## tetragonal SnZn2GeAs4 (space group I-4, tetragonal)
r2SCAN shifted to the HSE06 gap results
long-wavelength index of refraction: 3.51
optical dielectric constant: 12.3
refractive index at 589 nm: 4.47
zero-frequency electronic birefringence Δn(0): 0.005
optical anisotropy Δn (589 nm): 0.076
direct-transition absorption onset at α = 1 × 10⁴ cm⁻¹: 0.93 eV

## hexagonal GaMo4C2As (space group P-6m2, hexagonal), on the lattice of V4GaC2As
optB88-vdW results
density of states within about 0.2 eV of the Fermi energy: 0.559 states/eV per atom

## tetragonal Zr2YSi2 (space group P4/mbm, tetragonal)
r²SCAN results
principal EFG component Vzz at the Si site: 1.99 ×10²¹ V/m²
ηQ(Si): 0.61

## non-crystalline Zr17.4Mg11.1Ti8.5O63
r2SCAN with HSE06's shift results
remark: a learned potential made the glass
calculated optical gap E_opt from Tauc extrapolation: 4.410 eV
refractive index at 633 nm: 2.095

## monoclinic Mn2VO7P (space group Cm, monoclinic)
r2SCAN+U results
remark: without LO-TO splitting
ω_max(Γ): 1038 cm⁻¹

## trigonal RuNb2 (11-20) surface (space group P-3m1, trigonal), 4.5 Å film
GGA-PBEsol results
surface formation energy: 2.50 J/m²

## trigonal YSrCsCl6 (space group P312, trigonal)
r2SCAN+rVV10 results
minimum yttrium–chlorine bond distance d_min: 2.65 Å
minimum strontium–chlorine bond distance d_min: 2.88 Å
minimum cesium–chlorine bond distance d_min: 3.43 Å

## monoclinic LaPO4 (space group P21/c, monoclinic)
r2SCAN shifted to the HSE06 gap results
direct-transition absorption onset at α = 1 × 10⁴ cm⁻¹: 7.69 eV
calculated offset of the absorption onset above the band gap: 0.20 eV
direct-transition absorption onset at α = 10 × 10⁴ cm⁻¹: 7.89 eV
linear absorption coefficient (direct transitions, 589 nm): 0.00 per μm
ideal solar cell efficiency η (thickness L = 0.5 μm, direct absorption): 0.0 %